DFT results

With r2SCAN, we obtain for Fe$_{3}$Pt (Fm-3m) a calculated energy band gap of 0.00 eV.
As measured, SiB6 (Pnnm) has a band gap of 0.5 eV (approximate). Calculations on silicon hexaboride (Pm-3m) with PBE0 yield a calculated energy band gap of 1.11 eV.
With PBEsol, we obtain for lanthanum oxyfluoride (P4/nmm) a calculated energy band gap of 2.24 eV.
Calculations on C$_{22}$H$_{18}$O$_{2}$ (P-1) (1 GPa) with HSE06+D3(BJ) (remark: doubtful: the cell isn't fully relaxed) yield a calculated energy band gap of 3.16 eV.